DFT results

## anticotunnite dilithium oxide, at a pressure of 16 GPa
DD-RSH-CAM results
theoretical minimum direct band gap: 11.20 eV

## tetragonal Rb$_{2}$V$_{4}$O$_{9}$ (space group P4$_{2}$/m)
HSE results
theoretical smallest direct band-gap energy E$_{g}$,dir: 3.80 eV

## triclinic C$_{12}$H$_{9}$Br$_{2}$IN$_{2}$Zn (space group P-1)
r2SCAN+rVV10 shifted to the HSE06 gap results
long-wavelength refractive index: 1.98
ε$_{inf}$: 3.92
index of refraction n for 589 nm light: 2.16
zero-frequency electronic birefringence Δn(0): 0.614
birefringence at a wavelength of 589 nm: 0.920
photon energy hν at the 1 per micron onset of direct absorption: 2.68 eV

## MgGa5O8 (space group F-43m)
r2SCAN+D4 results
N(E) within ~0.4 eV of E$_{F}$: 0.082 states/eV per atom

## tetragonal Mg$_{4}$Rh$_{5}$Sn (space group P4/mmm)
r²SCAN results
interband imaginary permittivity ε″ at 3 eV: 8.5
interband imaginary permittivity ε″ at 5 eV: 6.9

## LiSr2Co2N3 (space group C2/c)
r²SCAN results
m$_{e}$* at 10° from c: 1.7 m_0
electron effective mass m* along a direction tilted 10° from the reciprocal axis a*: 3.8 m_0
electron effective mass along the b axis: 25 m_0

## trigonal Cs$_{3}$Ca$_{2}$InCl$_{9}$ (space group P-3m1)
r2SCAN+rVV10 results
energy above the convex hull: 62 meV/atom
atomization energy per atom: 3.75 eV/atom
ρ$_{calc}$: 3.24 g cm⁻³

## lead selenide (111) (Fm-3m)/IGZO(11-20) (R3m)
r2SCAN+rVV10 results
separation work: 0.56 J/m^2
d$_{min}$ (film–substrate): 2.32 Å
interface dipole Δ: -0.64 eV

## tetragonal LuCrCoSi$_{2}$ (space group P4/nmm)
r²SCAN results
ρ$_{calc}$: 7.58 g cm⁻³
E$_{compound}$ − E$_{competing}$ phases: 9 meV/atom
atomization energy per atom: 5.00 eV/atom
total DOS at the Fermi energy: 0.29 per eV per atom

## trigonal Hf$_{2}$C (space group P-3m1)
HSE results
theoretical band gap: 0.00 eV

## KTl2CuCl5 (space group I4cm)
r2SCAN+U+rVV10 results
first-neighbor distance r(Cu–Cl): 2.22 Å
first-neighbor distance r(Tl–Cl): 3.05 Å
first-neighbor distance r(K–Cl): 3.35 Å

## tetragonal Mn$_{3}$Ni$_{12}$Ge (space group P4/mmm)
r²SCAN results
plasma energy: 4.32 eV
RMS Fermi velocity: 3.87 ×10⁵ m/s
interconnect figure of merit ρλ: 12.2 ×10⁻¹⁶ Ω m²
ħω_p,min: 4.02 eV
highest plasma frequency ω$_{p}$ in any direction: 4.46 eV
ρλ product along the best axis: 10.9 ×10⁻¹⁶ Ω m²

## tetragonal Ta$_{3}$Mo$_{3}$C (space group P4/mmm)
r²SCAN results
cell volume per atom: 15.3 Å3/atom

## YCl (space group R-3m)
PET-OMAD-S (machine-learned potential) results
cell volume per atom: 28.0 Å3/atom

## tetragonal Cd$_{3}$LaZr$_{2}$ (space group P4/mmm)
GGA-PBEsol results
N(E) within ~0.2 eV of E$_{F}$: 0.990 states/eV per atom

## trigonal AgAuF (space group P3m1)
r²SCAN results
interband imaginary permittivity ε″ at 3 eV: 6.8
interband imaginary permittivity ε″ at 5 eV: 3.6

## orthorhombic Cs$_{2}$LiVSe$_{4}$ (space group Fddd)
r²SCAN results
r²SCAN energy gap without spin-orbit interaction: 1.36 eV

## monoclinic BaHBrCl (space group Pm), at a pressure of 2 GPa
HISS+SOC results
lowest optical phonon frequency at Γ (imaginary shown as negative): 51.44 1/cm

## orthorhombic Sc$_{6}$Zn$_{5}$ (space group Immm)
r²SCAN results
reflectance dip wavelength: 610 nm
minimum reflectance of the dip: 44 %

## hexagonal disodium diselenide (space group P6$_{3}$/mmc), antimony on the selenium site (SbSe), 1/16 substitution
r²SCAN results
substitution energy: 1.76 eV

## orthorhombic Cu$_{6}$ZnIn (space group Pmm2)
r²SCAN results
absorption cross section per particle volume (C$_{abs}$/V) for a small sphere immersed in water, 400 to 700 nm: 29 μm²/μm³
absorption cross section per particle volume (C$_{abs}$/V) for a small sphere immersed in water, 700 to 1350 nm: 1.4 μm²/μm³

## tetragonal HfAg$_{4}$ (space group I4/m)
r²SCAN results
interband imaginary permittivity ε″ at 3 eV: 12
interband imaginary permittivity ε″ at 5 eV: 8.0

## tetragonal La$_{5}$Cu$_{2}$Al (space group I4/mcm)
r²SCAN results
EFG tensor eigenvalue V$_{zz}$ for Cu: -4.25 ×10²¹ V/m²
EFG asymmetry (Cu): 0.31
magnitude of e²qQ/h at the Cu site: 22.6 MHz
maximum copper nuclear quadrupole resonance (NQR) frequency: 11.5 MHz
EFG tensor eigenvalue V$_{zz}$ for Al: -0.22 ×10²¹ V/m²
EFG asymmetry (Al): 0.00

## rhombohedral Cd$_{2}$Zn$_{3}$S$_{4}$Te (space group R3m)
GGA-PBEsol results
bulk modulus B: 62 GPa

## tetragonal TiV$_{2}$Rh$_{9}$ (space group P4/mmm)
r²SCAN results
Fermi-level density of states: 0.55 per eV per atom

## Sr5GeSi2 (space group I4/mcm)
r²SCAN results
remark: metallic, and in good metals electrons carry most of the heat
Pugh ratio (K/G): 1.42
longitudinal sound velocity v$_{L}$: 4.23 km/s
shear sound velocity: 2.55 km/s
mean sound velocity v$_{m}$: 2.81 km/s
θ$_{D}$: 263 K
minimum lattice thermal conductivity κ$_{min}$: 0.51 W/(m·K)

## orthorhombic TaV$_{6}$Al (space group Amm2)
r²SCAN results
EFG tensor eigenvalue V$_{zz}$ for Ta: 12.2 ×10²¹ V/m²
EFG asymmetry (Ta): 0.63
magnitude of e²qQ/h at the Ta site: 933 MHz
maximum tantalum nuclear quadrupole resonance (NQR) frequency: 192 MHz
EFG tensor eigenvalue V$_{zz}$ for Al: -0.96 ×10²¹ V/m²
EFG asymmetry (Al): 0.15

## hexagonal RhZn$_{2}$Al$_{6}$ (space group P-62m)
DFT-LDA results
cell volume per atom: 15.0 Å3/atom

## monoclinic zinc diarsenide
r2SCAN+D3 results
theoretical band gap: 0.54 eV
expt.: band gap 0.9 eV (298 K)

## monoclinic Y$_{2}$GaSn$_{2}$ (space group C2/m)
r²SCAN results
formation energy: -0.68 eV/atom

## Ti6MoCo5 (space group Cmmm)
r2SCAN + spin-orbit coupling results
magnetocrystalline anisotropy constant: 0.010 MJ/m³
magnetic anisotropy energy (MAE): 0.0021 meV per magnetic atom
spin magnetization: 0.22 T

## monoclinic Mg$_{2}$PdAu$_{6}$ (space group C2/m)
r²SCAN results
magnitude of e²qQ/h at the Pd site: 88.2 MHz
maximum palladium nuclear quadrupole resonance (NQR) frequency: 25.6 MHz